DFT results

We ran DFT (r2SCAN) on BaCaMg in I4mm (+2% biaxial strain in the (110) plane, other dimensions held) and found that its electronic density of states near the Fermi level (within about 0.2 eV) is 1.072 states/eV per atom, its Fermi-surface average of vF is 3.333 10⁵ m/s, its energy difference ΔE with respect to the unstrained lattice is 4.371 meV atom⁻¹ and its average in-plane stress (tensile positive) is 0.772 GPa.
When Se3 Te3 Ti1 Zr2 in P3m1 (under 1.5 GPa) is calculated with HSE03, the electronic density of states near the Fermi level (within about 0.2 eV) is 0.201 states/eV per atom.
When P1 Sb3 Ti4 in Cmmm is calculated with LDA+U, the electronic density of states near the Fermi level (within about 0.2 eV) is 0.593 states/eV per atom.
We ran DFT (r2SCAN) on the Ni-Fe-Co compound NiFeCo6 in Cmmm and found that its electronic density of states near the Fermi level (within about 0.2 eV) is 0.760 states/eV per atom, its spin polarisation near the Fermi level is -68.39 %, its polycrystalline shear modulus in the Voigt-Reuss-Hill approximation is 82.13 GPa, its Young's modulus E in the Hill approximation is 217.7 GPa, its largest atomic spin magnetic moment is 2.941 μB and its VRH Poisson's ratio is 0.325.